Within r2SCAN+D3(BJ), Al₂Te₅ (space group Cmc2₁, orthorhombic) is found to have a volume of the conventional unit cell of 920.6 Å³ and a number of atoms in the cell of 28.
Within r2SCAN+rVV10, Ta₃I₇ (space group C2/m, monoclinic) is found to have a volume of the conventional unit cell (40 atoms) of 1348 Å³.
Within r²SCAN, HfTiWSn (space group P4mm) is found to have a volume of the conventional unit cell (4 atoms) of 74.13 Å³ and a volume per atom of 18.53 Å³.
Within GGA-PBEsol, In₅Ga₂P₇ (space group I4̄m2, tetragonal) is found to have a volume of the conventional unit cell of 666.7 Å³ and a number of formula units Z of 2.
Within TM, TaGe (space group P6̄m2, hexagonal) is found to have a volume of the conventional unit cell of 33.07 Å³, a number of atoms in the cell of 2 and a volume per atom of 16.54 Å³.
TaNb2Cr2Mo (space group Cmmm) was studied in HSE, where its volume of the conventional unit cell (12 atoms) equals 183.7 Å³ and its volume per atom equals 15.31 Å³.
Within MACE-MPA-0 (machine-learned potential), Pd₃Pt₂NiSiGe₂ (space group Pm, monoclinic) is found to have a volume of the conventional unit cell of 132.6 Å³, a number of formula units Z of 1 and a volume per atom of 14.73 Å³.
Within PBE0, BaY₂AlO₄N (space group I4/mcm, tetragonal) is found to have a volume of the conventional unit cell (36 atoms) of 489.6 Å³ and a volume per atom of 13.60 Å³.
RuPdP (space group P4/nmm) was studied in r2SCAN+rVV10, where its volume of the conventional unit cell equals 87.39 Å³ and its number of formula units Z equals 2.
Within SevenNet-l3i5 (machine-learned potential), TiCrN (space group P4/nmm) is found to have a volume of the conventional unit cell (Z = 2) of 62.37 Å³ and a volume per atom of 10.39 Å³.
Within optB88-vdW, Ti₄MoWC₄ (space group Pm, monoclinic) is found to have a volume of the conventional unit cell of 116.9 Å³ and a number of formula units Z of 1.
Within TPSS, hcp Hf (space group P63/mmc) is found to have a volume of the conventional unit cell of 43.89 Å³ and a number of atoms in the cell of 2.
Within PBE+U, Fe₂Mn₂O₇ (space group Fdd2, orthorhombic) is found to have a volume of the conventional unit cell of 1148 Å³, a number of formula units Z of 8 and a volume per atom of 13.05 Å³.
Within r2SCAN+rVV10, AgGe₂SbTe₄ (space group R3m, rhombohedral) is found to have a volume of the conventional unit cell (hexagonal axes) of 654.5 Å³, a number of atoms in the cell of 24 and a volume per atom of 27.27 Å³.
Cs₂Li₄AsSb (space group Pmm2, orthorhombic) was studied in HSE, where its volume of the conventional unit cell equals 234.9 Å³ and its number of formula units Z equals 1.
CsCl-type YTl was studied in r²SCAN, where its volume of the conventional unit cell equals 54.08 Å³, its number of formula units Z equals 1 and its volume per atom equals 27.04 Å³.
Tl3OsCl7 (space group Cm) was studied in r2SCAN+rVV10, where its volume of the conventional unit cell equals 628.1 Å³, its number of formula units Z equals 2 and its volume per atom equals 28.55 Å³.
Within EAM (force field), C15 TiCo₂ (space group Fd3̄m, cubic) is found to have a volume of the conventional unit cell (Z = 8) of 314.6 Å³.
InAlN₂ (space group P4̄m2, tetragonal) was studied in GGA-PBEsol, where its volume of the conventional unit cell (4 atoms) equals 51.08 Å³.
Within MS2, calcite CaCO3 (space group R-3c) is found to have a volume of the conventional unit cell (hexagonal axes, Z = 6) of 369.9 Å³.
Within GGA-PBEsol, TaIrGa₅ (space group P4/mmm, tetragonal) is found to have a volume of the conventional unit cell of 113.3 Å³ and a number of atoms in the cell of 7.
Within r²SCAN, CsK₄Ag₃F₁₂ (space group Im3̄, cubic) is found to have a volume of the conventional unit cell (40 atoms) of 760.8 Å³.
Within GGA-PBEsol, Co₄Ni₃ (space group Cm, monoclinic) is found to have a volume of the conventional unit cell (14 atoms) of 145.0 Å³.
MnAl6Ge2 (space group P-62m) was studied in MACE-MPA-0 (machine-learned potential), where its volume of the conventional unit cell equals 142.7 Å³ and its number of formula units Z equals 1.